Simulation summary

formula & space group & system & theory & remark & result \\
\hline
FeGa2S4 (iron thiogallate) & I-4 & - & DFT-HSE06 & - & theoretical band-gap energy 3.0 eV \\
CuAl3P2Se2 & P-4m2 & biaxially strained by -1% in the (001) plane & DFT-r2SCAN & doubtful & average ε∞ 7.156; polarization-averaged long-wavelength refractive index 2.675 \\
monoclinic zirconium(IV) oxide & P21/c & Ca–Nb defect pair (Ca_Zr–Nb_Zr) & DFT-r2SCAN & - & metastable E(0/−1) - E_VBM 0.09 eV \\
Ca5Zr3F22 & P21212 & - & DFT-r2SCAN & - & modulus of rigidity 41.4 GPa; Young's modulus of elasticity 108 GPa; Poisson's ratio 0.30; theoretical density 4.06 g cm⁻³; modulus of hydrostatic compression 90.5 GPa; universal elastic anisotropy index 0.52 \\
Y2O3(110) (bixbyite structure) covered by Rh(001) & - & - & r2SCAN+rVV10 & this method failed a lab check: a work of adhesion's change between two substrates & separation work 1.89 J/m2; adhesion energy Wad (capped at twice the metal's surface energy) 1.89 J/m2; Young contact angle θY 113 degrees \\
BaSrHf2O6 & R3 & - & DFT-r2SCAN & doubtful & hole effective mass (harmonic mean over directions) 2.533 m_e \\
Ge4TeSe3 & Pmn21 & CB electrons & r2SCAN+SOC & The undoped crystal's own electrons and holes change the coefficient by 10 μV/K or more up to 10¹⁸ per cm³ at 600 K and up to 10¹⁹ at 900 K, and the second set's often at heavier doping and lower temperature too. Those values, of which some even have their sign reversed, hang on the gap, and on giving electrons and holes the same relaxation time. r2SCAN usually makes a gap too narrow. HSE06 gives these bands a gap of 0.81 eV & thermopower at 300 K for a doping level of 1e+18 cm⁻³ -468 uV/K; thermopower at 300 K for a doping level of 1e+19 cm⁻³ -278 uV/K; thermopower at 300 K for a doping level of 1e+20 cm⁻³ -127 uV/K; thermopower at 300 K for a doping level of 1e+21 cm⁻³ -54 uV/K \\
VMo5 & Cmmm & - & DFT-PBEsol & - & electronic DOS in a window of about ±0.2 eV centered on the Fermi energy 0.533 states/eV per atom; direction-averaged Drude plasma frequency 7.394 eV; (ρλ)_avg over directions 7.363 10⁻¹⁶ Ω m² \\
MgAu2Al & Fm-3m & - & DFT-r2SCAN & with spin-orbit coupling & formation energy with respect to competing phases 59 meV/atom \\
MnBO3 & R-3c & keeping the YbBO3 lattice & DFT-HSE06 & - & theoretical band-gap energy 0.0 eV \\
Al4CN2O & I-42m & - & PBEsol+D3(BJ) & doubtful: it includes the strain energy of another functional's geometry & heat of formation -1.3 eV per atom \\
Au5Tl & P6/mmm & - & DFT-r2SCAN & - & bulk modulus K 99 GPa \\